First-principles data

hexagonal LuTa$_{7}$O$_{19}$ (P-6c2, hexagonal) was studied in r²SCAN, where its rms displacement of Lu along c at 298 K equals 0.125 angstrom, its root mean square atomic displacement (Lu, ⊥ c, 298 K) equals 0.076 angstrom, its rms displacement of Ta along c at 298 K equals 0.058 angstrom, its root mean square atomic displacement (Ta, ⊥ c, 298 K) equals 0.064 angstrom, its rms displacement of O along c at 298 K equals 0.085 angstrom and its root mean square atomic displacement (O, ⊥ c, 298 K) equals 0.083 angstrom.
Within r²SCAN, spinel CuInSnS$_{4}$ (Imma, orthorhombic) is found to have a root-mean-square displacement of tin atoms along a at 298 K of 0.083 angstrom, an RMS atomic displacement (Sn, b axis, 298 K) of 0.097 angstrom, an rms displacement of Sn along c at 298 K of 0.087 angstrom, a root-mean-square displacement of sulfur atoms along a at 298 K of 0.086 angstrom, an RMS atomic displacement (S, b axis, 298 K) of 0.089 angstrom and an rms displacement of S along c at 298 K of 0.087 angstrom.
Within r²SCAN, RuAsP (Pmn21) is found to have a root-mean-square displacement of phosphorus atoms along a at 298 K of 0.063 angstrom, an RMS atomic displacement (P, b axis, 298 K) of 0.056 angstrom and an rms displacement of P along c at 298 K of 0.058 angstrom.
Within r2SCAN+U, trigonal BaInVF$_{6}$ (P3m1, trigonal) is found to have an rms displacement of Ba along c at 298 K of 0.108 angstrom, a root mean square atomic displacement (Ba, ⊥ c, 298 K) of 0.126 angstrom, an rms displacement of In along c at 298 K of 0.209 angstrom, a root mean square atomic displacement (In, ⊥ c, 298 K) of 0.143 angstrom, an rms displacement of V along c at 298 K of 0.112 angstrom and a root mean square atomic displacement (V, ⊥ c, 298 K) of 0.090 angstrom.
triclinic MgFeSn$_{2}$O$_{6}$ (P1, triclinic) was studied in r2SCAN+U, where its root-mean-square displacement of magnesium atoms along a at 298 K equals 0.073 angstrom, its RMS atomic displacement (Mg, b axis, 298 K) equals 0.075 angstrom, its rms displacement of Mg along c at 298 K equals 0.075 angstrom, its root-mean-square displacement of iron atoms along a at 298 K equals 0.071 angstrom, its RMS atomic displacement (Fe, b axis, 298 K) equals 0.073 angstrom and its rms displacement of Fe along c at 298 K equals 0.075 angstrom.
Within r2SCAN+rVV10, trigonal Cs$_{3}$Ca$_{2}$MgCl$_{9}$ (P-3m1, trigonal) is found to have an rms displacement of Cl along c at 298 K of 0.155 angstrom and a root mean square atomic displacement (Cl, ⊥ c, 298 K) of 0.155 angstrom.
Within r²SCAN, low-temperature monoclinic BaBiO$_{3}$ (P2$_{1}$/c, monoclinic) is found to have a root-mean-square displacement of barium atoms along a at 298 K of 0.096 angstrom, an RMS atomic displacement (Ba, b axis, 298 K) of 0.111 angstrom, an rms displacement of Ba along c at 298 K of 0.097 angstrom, a root-mean-square displacement of bismuth atoms along a at 298 K of 0.069 angstrom, an RMS atomic displacement (Bi, b axis, 298 K) of 0.071 angstrom and an rms displacement of Bi along c at 298 K of 0.069 angstrom.
Within r2SCAN+U, monoclinic Sr$_{2}$HfMoO$_{6}$ (P2$_{1}$/c, monoclinic) is found to have a root-mean-square displacement of strontium atoms along a at 298 K of 0.082 angstrom, an RMS atomic displacement (Sr, b axis, 298 K) of 0.088 angstrom, an rms displacement of Sr along c at 298 K of 0.083 angstrom, a root-mean-square displacement of hafnium atoms along a at 298 K of 0.055 angstrom, an RMS atomic displacement (Hf, b axis, 298 K) of 0.054 angstrom and an rms displacement of Hf along c at 298 K of 0.054 angstrom.
Within r²SCAN, tetragonal TaPd$_{5}$Cu$_{2}$ (I4/mmm, tetragonal) is found to have an rms displacement of Ta along c at 298 K of 0.073 angstrom, a root mean square atomic displacement (Ta, ⊥ c, 298 K) of 0.065 angstrom, an rms displacement of Pd along c at 298 K of 0.074 angstrom, a root mean square atomic displacement (Pd, ⊥ c, 298 K) of 0.068 angstrom, an rms displacement of Cu along c at 298 K of 0.073 angstrom and a root mean square atomic displacement (Cu, ⊥ c, 298 K) of 0.086 angstrom.
Ba5Zn2(BO3)4F2 (C2/c) was studied in r²SCAN, where its root-mean-square displacement of boron atoms along a at 298 K equals 0.086 angstrom, its RMS atomic displacement (B, b axis, 298 K) equals 0.097 angstrom, its rms displacement of B along c at 298 K equals 0.092 angstrom, its root-mean-square displacement of oxygen atoms along a at 298 K equals 0.104 angstrom, its RMS atomic displacement (O, b axis, 298 K) equals 0.117 angstrom and its rms displacement of O along c at 298 K equals 0.124 angstrom.
tetragonal Sr$_{2}$CuO$_{2}$Cl$_{2}$ (I4/mmm, tetragonal) was studied in r²SCAN, where its rms displacement of Cl along c at 298 K equals 0.106 angstrom and its root mean square atomic displacement (Cl, ⊥ c, 298 K) equals 0.103 angstrom.
Within r²SCAN, Mg2GeSe4 (Pnma) is found to have a root-mean-square displacement of selenium atoms along a at 298 K of 0.103 angstrom, an RMS atomic displacement (Se, b axis, 298 K) of 0.105 angstrom and an rms displacement of Se along c at 298 K of 0.095 angstrom.
Within r²SCAN, Sr2MnS3 (Pnma) is found to have a root-mean-square displacement of strontium atoms along a at 298 K of 0.103 angstrom, an RMS atomic displacement (Sr, b axis, 298 K) of 0.092 angstrom, an rms displacement of Sr along c at 298 K of 0.104 angstrom, a root-mean-square displacement of manganese atoms along a at 298 K of 0.095 angstrom, an RMS atomic displacement (Mn, b axis, 298 K) of 0.094 angstrom and an rms displacement of Mn along c at 298 K of 0.101 angstrom.
Ag2MnSnSe4 (Pmn21) was studied in r2SCAN+rVV10, where its root-mean-square displacement of tin atoms along a at 298 K equals 0.128 angstrom, its RMS atomic displacement (Sn, b axis, 298 K) equals 0.132 angstrom, its rms displacement of Sn along c at 298 K equals 0.124 angstrom, its root-mean-square displacement of selenium atoms along a at 298 K equals 0.163 angstrom, its RMS atomic displacement (Se, b axis, 298 K) equals 0.147 angstrom and its rms displacement of Se along c at 298 K equals 0.144 angstrom.
NaErSe2 (R-3m) was studied in r²SCAN, where its rms displacement of Na along c at 298 K equals 0.130 angstrom, its root mean square atomic displacement (Na, ⊥ c, 298 K) equals 0.142 angstrom, its rms displacement of Er along c at 298 K equals 0.103 angstrom, its root mean square atomic displacement (Er, ⊥ c, 298 K) equals 0.085 angstrom, its rms displacement of Se along c at 298 K equals 0.095 angstrom and its root mean square atomic displacement (Se, ⊥ c, 298 K) equals 0.090 angstrom.
Sr4NF5 (Immm) was studied in r²SCAN, where its root-mean-square displacement of fluorine atoms along a at 298 K equals 0.103 angstrom, its RMS atomic displacement (F, b axis, 298 K) equals 0.119 angstrom and its rms displacement of F along c at 298 K equals 0.132 angstrom.
KTlO (C2/m) was studied in r2SCAN+rVV10, where its root-mean-square displacement of oxygen atoms along a at 298 K equals 0.144 angstrom, its RMS atomic displacement (O, b axis, 298 K) equals 0.118 angstrom and its rms displacement of O along c at 298 K equals 0.118 angstrom.
monoclinic K$_{2}$CoO$_{2}$ (P2$_{1}$/c, monoclinic) was studied in r2SCAN+U, where its root-mean-square displacement of oxygen atoms along a at 298 K equals 0.136 angstrom, its RMS atomic displacement (O, b axis, 298 K) equals 0.150 angstrom and its rms displacement of O along c at 298 K equals 0.133 angstrom.
Within r²SCAN, Gd2SCl4 (C2/c) is found to have a root-mean-square displacement of gadolinium atoms along a at 298 K of 0.109 angstrom, an RMS atomic displacement (Gd, b axis, 298 K) of 0.097 angstrom, an rms displacement of Gd along c at 298 K of 0.087 angstrom, a root-mean-square displacement of sulfur atoms along a at 298 K of 0.099 angstrom, an RMS atomic displacement (S, b axis, 298 K) of 0.099 angstrom and an rms displacement of S along c at 298 K of 0.087 angstrom.
Within r2SCAN+U, monoclinic Ba$_{2}$Ti$_{6}$O$_{13}$ (C2/m, monoclinic) is found to have a root-mean-square displacement of oxygen atoms along a at 298 K of 0.082 angstrom, an RMS atomic displacement (O, b axis, 298 K) of 0.081 angstrom and an rms displacement of O along c at 298 K of 0.079 angstrom.
Within r²SCAN, hexagonal K$_{3}$TaF$_{8}$ (P6$_{3}$mc, hexagonal) is found to have an rms displacement of K along c at 298 K of 0.137 angstrom, a root mean square atomic displacement (K, ⊥ c, 298 K) of 0.140 angstrom, an rms displacement of Ta along c at 298 K of 0.115 angstrom, a root mean square atomic displacement (Ta, ⊥ c, 298 K) of 0.105 angstrom, an rms displacement of F along c at 298 K of 0.161 angstrom and a root mean square atomic displacement (F, ⊥ c, 298 K) of 0.156 angstrom.
Within r2SCAN+rVV10, orthorhombic Cs$_{3}$OCl (Pnma, orthorhombic) is found to have a root-mean-square displacement of cesium atoms along a at 298 K of 0.168 angstrom, an RMS atomic displacement (Cs, b axis, 298 K) of 0.168 angstrom, an rms displacement of Cs along c at 298 K of 0.161 angstrom, a root-mean-square displacement of oxygen atoms along a at 298 K of 0.199 angstrom, an RMS atomic displacement (O, b axis, 298 K) of 0.161 angstrom and an rms displacement of O along c at 298 K of 0.171 angstrom.
Within r²SCAN, Na2AgAs (Cmcm) is found to have a root-mean-square displacement of arsenic atoms along a at 298 K of 0.130 angstrom, an RMS atomic displacement (As, b axis, 298 K) of 0.100 angstrom and an rms displacement of As along c at 298 K of 0.117 angstrom.
orthorhombic BiCuZrS$_{4}$ (Imma, orthorhombic) was studied in r²SCAN, where its root-mean-square displacement of zirconium atoms along a at 298 K equals 0.086 angstrom, its RMS atomic displacement (Zr, b axis, 298 K) equals 0.101 angstrom, its rms displacement of Zr along c at 298 K equals 0.089 angstrom, its root-mean-square displacement of sulfur atoms along a at 298 K equals 0.090 angstrom, its RMS atomic displacement (S, b axis, 298 K) equals 0.095 angstrom and its rms displacement of S along c at 298 K equals 0.090 angstrom.